First-principles data

We ran DFT (r2SCAN) on RuSi<sub>4</sub>P<sub>4</sub> [P1] and found that its phonon cutoff frequency is 534 cm-1, its frequency of the uppermost LO branch as q → 0 is 534 cm-1, its first moment of the normalized phonon density of states is 329 cm-1, its Debye temperature θ<sub>D</sub> from the average phonon frequency is 631 K, its largest phonon band gap is 9 cm-1 and its zero-point energy is 61.2 meV/atom.
When MnTa2O6 [P42/mnm] is calculated with r²SCAN+U, the phonon cutoff frequency is 882 cm-1, the first moment of the normalized phonon density of states is 356 cm-1, the Debye temperature θ<sub>D</sub> from the average phonon frequency is 683 K, the largest phonon band gap is 29 cm-1, the zero-point energy is 66.2 meV/atom and the constant-volume specific heat capacity at 298 K is 0.335 J/g·K.
When Ti<sub>5</sub>CN<sub>4</sub> [R-3m] is calculated with DFT (r2SCAN), the phonon cutoff frequency is 702 cm-1, the first moment of the normalized phonon density of states is 404 cm-1, the Debye temperature θ<sub>D</sub> from the average phonon frequency is 776 K, the largest phonon band gap is 108 cm-1, the zero-point energy is 75.2 meV/atom and the constant-volume specific heat capacity at 298 K is 0.587 J/g·K.
We ran DFT (r2SCAN) on KGe<sub>3</sub>TaO<sub>9</sub> [P-6c2] and found that its phonon cutoff frequency is 987 cm-1, its first moment of the normalized phonon density of states is 387 cm-1, its Debye temperature θ<sub>D</sub> from the average phonon frequency is 742 K, its largest phonon band gap is 157 cm-1, its zero-point energy is 72.0 meV/atom and its constant-volume specific heat capacity at 298 K is 0.440 J/g·K.
We ran r²SCAN+rVV10 on MgH<sub>4</sub>S<sub>2</sub>I<sub>2</sub> [Cmm2] and found that its phonon cutoff frequency is 2580 cm-1, its frequency of the uppermost LO branch as q → 0 is 2580 cm-1, its first moment of the normalized phonon density of states is 614 cm-1, its Debye temperature θ<sub>D</sub> from the average phonon frequency is 1178 K, its largest phonon band gap is 1374 cm-1 and its zero-point energy is 114.2 meV/atom.
We ran DFT (r2SCAN) on TlAgZnF<sub>6</sub> [P-31c] and found that its phonon cutoff frequency is 435 cm-1, its frequency of the uppermost LO branch as q → 0 is 435 cm-1, its first moment of the normalized phonon density of states is 214 cm-1, its Debye temperature θ<sub>D</sub> from the average phonon frequency is 411 K, its largest phonon band gap is 30 cm-1 and its zero-point energy is 39.8 meV/atom.
When BaErCuS<sub>3</sub> [Cmcm] is calculated with DFT (r2SCAN), the phonon cutoff frequency is 324 cm-1, the first moment of the normalized phonon density of states is 169 cm-1, the Debye temperature θ<sub>D</sub> from the average phonon frequency is 325 K, the largest phonon band gap is 39 cm-1, the zero-point energy is 31.5 meV/atom and the constant-volume specific heat capacity at 298 K is 0.301 J/g·K.
When CaFeSn<sub>2</sub>O<sub>6</sub> [P4<sub>2</sub>/nmc] is calculated with r²SCAN+U, the phonon cutoff frequency is 725 cm-1, the frequency of the uppermost LO branch as q → 0 is 721 cm-1, the first moment of the normalized phonon density of states is 340 cm-1, the Debye temperature θ<sub>D</sub> from the average phonon frequency is 652 K, the largest phonon band gap is 0 cm-1 and the zero-point energy is 63.2 meV/atom.
We ran DFT (r2SCAN) on V3Se4 [C2/m] (remark: may be too low, without LO-TO splitting) and found that its phonon cutoff frequency is 302 cm-1.
When double perovskite Sr<sub>2</sub>EuRuO<sub>6</sub> is calculated with DFT (r2SCAN), the phonon cutoff frequency is 712 cm-1, the first moment of the normalized phonon density of states is 292 cm-1, the Debye temperature θ<sub>D</sub> from the average phonon frequency is 560 K, the largest phonon band gap is 92 cm-1, the zero-point energy is 54.3 meV/atom and the constant-volume specific heat capacity at 298 K is 0.393 J/g·K.
We ran DFT (r2SCAN) on Na<sub>6</sub>CoSe<sub>4</sub> [P6<sub>3</sub>mc] and found that its phonon cutoff frequency is 245 cm-1, its frequency of the uppermost LO branch as q → 0 is 245 cm-1, its first moment of the normalized phonon density of states is 139 cm-1, its Debye temperature θ<sub>D</sub> from the average phonon frequency is 267 K, its largest phonon band gap is 0 cm-1 and its zero-point energy is 25.8 meV/atom.
When Ni2VGa [Fm-3m] is calculated with DFT (r2SCAN), the phonon cutoff frequency is 273 cm-1, the first moment of the normalized phonon density of states is 168 cm-1, the Debye temperature θ<sub>D</sub> from the average phonon frequency is 322 K, the largest phonon band gap is 0 cm-1, the zero-point energy is 31.2 meV/atom and the constant-volume specific heat capacity at 298 K is 0.394 J/g·K.
We ran r²SCAN+U on MnSc<sub>2</sub>O<sub>4</sub> [Fd-3m] and found that its phonon cutoff frequency is 654 cm-1, its frequency of the uppermost LO branch as q → 0 is 654 cm-1, its first moment of the normalized phonon density of states is 353 cm-1, its Debye temperature θ<sub>D</sub> from the average phonon frequency is 677 K, its largest phonon band gap is 34 cm-1 and its zero-point energy is 65.6 meV/atom.
We ran DFT (r2SCAN) on Pb2Ge(SeO3)4 [P21/c] and found that its phonon cutoff frequency is 833 cm-1, its first moment of the normalized phonon density of states is 348 cm-1, its Debye temperature θ<sub>D</sub> from the average phonon frequency is 667 K, its largest phonon band gap is 41 cm-1, its zero-point energy is 64.7 meV/atom and its constant-volume specific heat capacity at 298 K is 0.365 J/g·K.
When LiUO3 [R3c] is calculated with r²SCAN+U, the phonon cutoff frequency is 752 cm-1, the first moment of the normalized phonon density of states is 313 cm-1, the Debye temperature θ<sub>D</sub> from the average phonon frequency is 601 K, the largest phonon band gap is 220 cm-1, the zero-point energy is 58.3 meV/atom and the constant-volume specific heat capacity at 298 K is 0.344 J/g·K.
We ran r²SCAN+rVV10 on K<sub>6</sub>SnBr<sub>8</sub> [R-3] and found that its phonon cutoff frequency is 168 cm-1, its frequency of the uppermost LO branch as q → 0 is 168 cm-1, its first moment of the normalized phonon density of states is 90 cm-1, its Debye temperature θ<sub>D</sub> from the average phonon frequency is 172 K, its largest phonon band gap is 0 cm-1 and its zero-point energy is 16.7 meV/atom.